Simulation summary

Q: What does r²SCAN give for hexagonal tungsten carbide (P-6m2, #187)?
A: The unscreened free-carrier plasma energy ħω_p is 3.14 eV, the solar absorptance of an opaque sample is 57 %, the luminous transmittance T_lum for a 10 nm thin film is 27 %, the width of the hyperbolic frequency range is 0.00 eV and the mean ε2 over 800–2500 nm (interband only, no Drude term) is 5.7.

Task: estimate the BEEF-vdW result for the (11-20) surface of IrCo3Ni (R3m) (6.4 Å film).
Answer: WF 4.73 eV

Q: What does rMGGAC give for cubic perovskite potassium manganese chloride (under 4 GPa) (remark: doubtful: the cells may be in different spin or electronic states, so their differences needn't come from the stated change)?
A: The calculated electronic band gap is 3.93 eV.

Q: What does r2SCAN+rVV10 give for Ba4 Cl10 K1 (C2/m, #12)?
A: The calculated minimum direct energy gap is 1.35 eV.

Task: estimate the HSE result for LiGe3AsTe5 (Cm).
Answer: calculated minimum direct energy gap 0.60 eV and calculated band gap with SOC 0.29 eV

Task: estimate the PBEsol+SOC result for Pt1 Te1 (R-3m, #166).
Answer: rms Fermi velocity 0.79 ×10⁶ m/s, ħω_ln 9.3 meV, coupling-weighted RMS phonon energy 12 meV, λ⟨ω²⟩ 70 meV², phonon energy at 50% of the integrated e-ph coupling strength λ 8.6 meV and energy of the highest-frequency phonon mode 23 meV

Q: What does r²SCAN give for S6 Sc5 (C2/m, #12)?
A: The E_form is -2.21 eV atom⁻¹.

Q: What does r²SCAN give for Cu1 Ga4 Pd3 Sr2 (P-4m2, #115)?
A: The mean atomic volume is 19.7 Å³ per atom.

Q: What does r2SCAN+U give for lithium nickel phosphate (Cmcm, #63) (300 K)?
A: The lattice contribution to the thermal conductivity along a within one grain of size 100 nm is 6.8 W/m-K, the b-axis κ_ph within one 100 nm crystallite is 6.0 W/m-K and the intragrain lattice thermal conductivity along c for a grain size of 100 nm is 7.1 W/m-K.

Q: What does r2SCAN shifted to the HSE06 gap+SOC give for Ca1 F8 Li1 Pa1 (I-4, #82)?
A: The long-wavelength limit of the optical refractive index n_∞ is 1.53, the clamped-ion dielectric permittivity ε(∞) is 2.35, the refractive index at 589 nm is 1.54, the Δn(λ → ∞) is 0.033, the birefringence value (Δn) at λ = 589 nm is 0.035 and the Abbe number is 58.

Task: estimate the HSEsol result for ZnAl2O4 spinel (Fd-3m).
Answer: elastic modulus C33 318 GPa, elastic modulus C44 153 GPa and elastic modulus C66 153 GPa
In experiments on it, the C44 is 139 GPa (spinel, single crystal, 298 K, Brillouin scattering).

Task: estimate the r²SCAN result for Rh1 Si3 Th1 (I4mm, #107).
Answer: unscreened free-carrier plasma energy ħω_p 3.98 eV, unscreened plasma energy (minimum over polarisation directions) 2.82 eV, lowest bulk plasmon energy 16.97 eV, solar absorptance of an opaque sample 45 %, luminous transmittance T_lum for a 10 nm thin film 19 % and width of the hyperbolic frequency range 0.00 eV

Task: estimate the rVV10 result for Al2B4N3As3 (Amm2).
Answer: conduction-band effective mass 0.44 m_0

Q: What does HSE give for p-type conduction in Nd1 O7 Rb1 Ta2 (P4/mmm, #123)?
A: The 600 K Seebeck coefficient when doped to 1e+18 carriers per cubic centimeter is 759 uV/K, the 600 K Seebeck coefficient when doped to 1e+19 carriers per cubic centimeter is 561 uV/K, the 600 K Seebeck coefficient when doped to 1e+20 carriers per cubic centimeter is 364 uV/K and the 600 K Seebeck coefficient when doped to 1e+21 carriers per cubic centimeter is 178 uV/K.

Q: What does r2SCAN with HSE06 band edges give for the point defect Sr(Ag) in Ag2 Ba1 S2 (P-3m1, #164) (optimal growth conditions for forming the defect)?
A: The defect formation enthalpy with the Fermi energy at midgap is 1.44 eV.

Q: What does r²SCAN give for As1 Mn1 Pd2 (Fm-3m, #225)?
A: The DOS at the Fermi level is 0.39 per eV per atom.